triclinic C8H10N14O4 (space group P-1, #2) by r2SCAN+rVV10 => N 2p PDOS per atom integrated over occupied states 3.2, occupied N 2p band centre relative to the VBM -4.79 eV
La2Zn3In2 (space group C2/m) by r²SCAN => density of electronic states at εF 0.50 per eV per atom
monoclinic Ag2NaSeCl8 (space group P2/m, #10) by r2SCAN+rVV10 => magnetization M 0.0 Bohr magnetons per atom
tetragonal Au2AgBa2 (space group P4/mbm, #127) by r²SCAN => N_5d(EF) of Ba in states/(eV·Ba atom) 0.74, N_4d(EF) of Ag in states/(eV·Ag atom) 0.019, N_5d(EF) of Au in states/(eV·Au atom) 0.031
TiNbC2 (space group Pmm2), on the lattice of WNbC2 by MS-PBEl => electronic DOS in a window of about ±0.2 eV centered on the Fermi energy 0.781 states/eV per atom, Fermi velocity averaged over the Fermi surface 2.795 10⁵ m/s
monoclinic Ni2Th2Te (space group C2/m, #12) by r²SCAN => imaginary part of the interband dielectric function at 0.5 eV 45, imaginary part of the interband dielectric function at 0.75 eV 44, imaginary part of the interband dielectric function at 1 eV 29, imaginary part of the interband dielectric function at 1.25 eV 18, imaginary part of the interband dielectric function at 1.5 eV 13, imaginary part of the interband dielectric function at 2 eV 13
triclinic Pt5Pd2B2 (space group P-1, #2) by r²SCAN => imaginary part of the interband dielectric function at 0.5 eV 111, imaginary part of the interband dielectric function at 0.75 eV 54, imaginary part of the interband dielectric function at 1 eV 36, imaginary part of the interband dielectric function at 1.25 eV 27, imaginary part of the interband dielectric function at 1.5 eV 22, imaginary part of the interband dielectric function at 2 eV 16
nine-layer rhombohedral barium ruthenate by r2SCANh => formation energy from the elements -2.0 eV atom⁻¹
tetragonal Al3Rh2Fe (space group P4/mmm, #123) by LAK => electronic DOS in a window of about ±0.4 eV centered on the Fermi energy 0.345 states/eV per atom
ZnTiF6 (space group P-31c) by HSE06+BSE => binding energy of the lowest zero-momentum exciton 2.431 eV, optical gap (lowest bright exciton) 4.620 eV, n at 589 nm including e–h interaction 1.681
rhombohedral CrHf8B18 (space group R-3m, #166), double counting: fixed, bands: r2scan, kelvin: 600 by r2SCAN+DMFT at 600 K with a fixed double counting => magnetic-ion contribution to the states at the poorer edge of the DMFT gap (0 if there is no gap or a wide band sets it) 0.00 %
NiPdCu6 (space group P4/mmm) by r²SCAN => shear modulus μ 54.2 GPa, Young's modulus (Y) 147 GPa, Poisson ratio 0.36, crystallographic density Dx 9.64 g cm⁻³, inverse volume compressibility 173 GPa, universal anisotropy factor AU 1.6
tetragonal Al2GaP3 (space group I-4m2, #119), P = 2 GPa by r²SCAN => lowest optical phonon frequency at Γ (imaginary shown as negative) 102.7 cm^-1, directionally averaged lattice thermal conductivity κL at 300 K 49.73 W m-1 K-1, κ_lat ⊥ c at 300 K 55.74 W m-1 K-1, mean κ_lat of the monoisotopic crystal at T = 300 K 50.94 W m-1 K-1
ilmenite-type LiAsO3 (space group R-3), electrons by r2SCAN + spin-orbit coupling => Seebeck coefficient (1e+18 cm⁻³ doping, 300 K) -419 uV/K, Seebeck coefficient (1e+19 cm⁻³ doping, 300 K) -227 uV/K, Seebeck coefficient (1e+20 cm⁻³ doping, 300 K) -77 uV/K
triclinic Mo2RuTe4 (space group P-1, #2) by r2SCAN+rVV10 => energy above hull (E_hull) 0.0 meV per atom, cohesive energy Ec 4.46 eV atom⁻¹, crystallographic density Dx 7.57 g cm⁻³, formation energy E_f calculated with spin–orbit coupling (SOC) -0.349 eV atom⁻¹
delafossite CuScO2 (space group R-3m) by r²SCAN => single-crystal elastic constant C11 224 GPa, single-crystal elastic constant C12 72.3 GPa, single-crystal elastic constant C13 106 GPa, single-crystal elastic constant C33 395 GPa, single-crystal elastic constant C44 21.0 GPa, single-crystal elastic constant C14 -1.1 GPa
Fe17Ni12 (space group I-43m) by r²SCAN => density of electronic states at εF 0.72 per eV per atom
orthorhombic FeZrSi (space group Pnma, #62) by r²SCAN => single-crystal elastic constant C44 115 GPa, single-crystal elastic constant C55 97.4 GPa, single-crystal elastic constant C66 142 GPa
rhombohedral Bi2HgFr4 (space group R-3m, #166) by r2SCAN+rVV10 => density of states effective mass for electrons 0.21 m0, effective conduction band density of states (300 K) 2.3e+18 cm^-3, CB1–CB2 separation 1.30 eV, hole eff. mass 1.0 m0, density-of-states mass md* for holes 2.2 m0, effective valence band density of states (300 K) 8.2e+19 cm^-3
rhombohedral lanthanum tungsten nitride, absolute temperature 600 K by r²SCAN => third-order anharmonic force in classically sampled thermal configurations as a percent of the harmonic force 18, % of heat-carrying phonon scattering from 4ph processes 11, coherence contribution to lattice thermal conductivity in percent 17
(213)-oriented orthorhombic AlNiNb surface (space group Amm2, #38) by r²SCAN => surface energy per unit area 2.4 J/m2
tetragonal Cu2Y2O2TeSe (space group P4mm, #99) by r²SCAN (remark: without LO-TO splitting) => top zone-centre optical mode 509 cm^-1
InAlP2S8 (space group P222) by r2SCAN+rVV10 => mean Bader basin volume V_Bader of In 20.4 Å3, mean Bader basin volume V_Bader of Al 5.2 Å3, mean Bader basin volume V_Bader of P 10.8 Å3, mean Bader basin volume V_Bader of S 33.8 Å3
tetragonal Sn2TiO4 (space group P42/mbc, #135) by r²SCAN => effective LO phonon energy ħω_LO 50 meV